First-principles data

HSE06 hybrid DFT predicts that rhombohedral bismuth ferrite (R3c) has an E_form of -1.42 eV atom⁻¹.
r2SCAN meta-GGA predicts that CrLiS4U (Imma) has a shortest Li–S distance of 2.41 Å, a shortest Cr–S distance of 2.46 Å and a shortest U–S distance of 2.68 Å.
r2SCAN meta-GGA gives B4BeCrNb2V5 (P4/mcc) an E_form of -0.55 eV atom⁻¹.
r2SCAN+U gives Bi2IrMnO8 (Cmmm) a magnitude of the spin contribution to the manganese magnetic moment in the presence of SOC of 3.53 μB and a magnitude of the spin contribution to the iridium magnetic moment in the presence of SOC of 0.50 μB.
r2SCAN meta-GGA gives Fe2Ni (Cmcm) a color coordinate L* of 80, a CIELAB a* of -1, a yellowness (b*) of 1 and a CIE 1976 a,b chroma of 1.
PET-OMat-S (machine-learned potential) gives Cu2Pd (Fd-3m) an average volume per atom of 13.0 Å^3/atom.
r2SCAN meta-GGA gives CrMn2Pd (Pmma) a calculated density of 7.66 g/cm^3, a decomposition energy (negative if stable) of 46 meV per atom, a cohesion energy of 3.74 eV atom⁻¹ and a density of states at the Fermi level of 0.36 per eV per atom.
r2SCAN meta-GGA predicts that Au12Pd5Sr2 (R-3m) has an imaginary part of the interband dielectric function at 0.5 eV of 56, an imaginary part of the interband dielectric function at 0.75 eV of 25, an imaginary part of the interband dielectric function at 1 eV of 23, an imaginary part of the interband dielectric function at 1.25 eV of 22, an imaginary part of the interband dielectric function at 1.5 eV of 23 and an imaginary part of the interband dielectric function at 2 eV of 16.
r2SCAN+rVV10 with HSE06 band edges predicts that TiB2(10-11) [P6/mmm] on TiCoSb(110) [F-43m] (remark: this method failed a lab check: a barrier's change between two metals on one substrate) has a φBn of 0.66 eV and a φBp of 0.74 eV.
r2SCAN+U shifted to the HSE06 gap predicts that CrO6RbU (P21/c) has a zero-frequency electronic refractive index of 1.94, a clamped-ion dielectric permittivity ε(∞) of 3.75, a n at 589 nm of 2.00, a zero-frequency electronic birefringence Δn(0) of 0.107, an optical anisotropy Δn (589 nm) of 0.095 and a νd of 21.
HSE06 hybrid DFT gives the (101) surface of Zn2SnGeP4 (I-4) (ending in P over Zn, P and Ge, from the bulk band edges) a CBM depth below vacuum of 3.52 eV.
r2SCAN meta-GGA predicts that V2FeSi (Ama2) has a bulk modulus B0 of 177 GPa.
derived from Berry phases for the Born charges (r2SCAN) gives PbVO3 (P4mm) a maximum principal value of the vanadium Born effective charge tensor of 4.21 e.
r2SCAN, against HSE06's band edges predicts that the Pd interstitial (Pd_i) in ordered AlSb0.5P0.5 (I-42d) has a donor ionization energy ΔED from the conduction band edge of 1.54 eV and an ionisation energy of the defect's deepest level with respect to the closer band edge of 0.27 eV.
DFT (PBEsol) gives Ba3SrSnS5 (Cm) an E_form of -1.78 eV atom⁻¹.
r2SCAN+rVV10 gives MgHgSe2 (P21/m) a DOS effective mass md* of the conduction band of 0.14 m_0, an effective conduction band density of states (300 K) of 1.3e+18 cm⁻³, an energy of the next conduction band above the lowest one of 0.72 eV, an effective mass of a hole (m*h) of 0.42 m_0, a density-of-states mass md* for holes of 1.6 m_0 and a NV (300 K) of 5e+19 cm⁻³.
r2SCAN+rVV10 gives C12H10Cl2N2S2 (P21/c) an E_hull of 361 meV per atom, a cohesion energy of 4.76 eV atom⁻¹ and a calculated density of 1.56 g/cm^3.
r2SCAN meta-GGA predicts that FeMnV4 (C2/m) has an average volume per atom of 12.8 Å^3/atom.
r2SCAN+rVV10 predicts that ordered ZrSe1.5S1.5 (Pm) has an E_hull of 50 meV per atom, a cohesion energy of 4.97 eV atom⁻¹ and a calculated density of 4.67 g/cm^3.
r2SCAN meta-GGA predicts that Ga4Mg7Sr3 (C2/m) (remark: metallic, and in good metals electrons carry most of the heat) has a Wiedemann–Franz electronic thermal conductivity at 300 K of 19 W m-1 K-1, a B/G ratio of 1.49, a longitudinal sound velocity of 4.69 km/s, a S-wave velocity VS of 2.79 km/s, an average acoustic velocity of 3.09 km/s, a ΘD of 314 K and a minimum phonon thermal conductivity of 0.67 W m-1 K-1.
r2SCAN meta-GGA predicts that Fe4Ge2Tm (P42/mnm) has an E_form of -0.27 eV atom⁻¹.
r2SCAN meta-GGA predicts that Mg2Pd4Sn3 (C2/m) has an absorption cross section per particle volume (C_abs/V) for a small sphere immersed in water, 400 to 700 nm of 24 μm²/μm³ and an absorption cross section per particle volume (C_abs/V) for a small sphere immersed in water, 700 to 1350 nm of 6.6 μm²/μm³.
r2SCAN meta-GGA predicts that Ag2AuF (R3m) has a C11 of 128 GPa, a C12 of 90.5 GPa, a C13 of 96.7 GPa, a C33 of 221 GPa, a C44 of 22.0 GPa and a C14 of -5.0 GPa.
r2SCAN meta-GGA predicts that amorphous Si0.82Ca0.18O0.36N0.973 (remark: a learned potential made the glass) has a low-frequency dielectric constant of 9.296.